Calculated properties

Formula & Symmetry & Theory & Remark & Net magnetic moment [μB per formula unit] \\
\hline
Mn3Co4Sn & Im-3m & GGA-PBE & - & 13.05 \\
CoCuRhTi & Pmmm & mBEEF & - & 0.86 \\
Y2Ir2Al & Immm & GGA-PBEsol & - & 0.00 \\
Be3Ca2F12O4SSr2 & P-4m2 & r²SCAN & - & 0.00 \\
GeS6Ti2Zn & Pnma & r2SCAN+rVV10 & - & 0.00 \\
F4Mn3O & C2/c & r2SCAN+U & - & 0.00 \\
Sr2FeO4 & I4/mmm & r²SCAN & - & 3.83 \\
Li2AuSiO4 & C2/c & r²SCAN & - & 0.00 \\
GeMn3Pd12 & P4/mmm & r²SCAN & - & 14.92 \\
CoMnSe4Zn2 & P-42m & HSE & another spin order may be lower & 8.0 \\
Rh2Y & Fd-3m & r²SCAN & - & 0.00 \\
Gd2NiPt & Amm2 & r²SCAN & - & 14.83 \\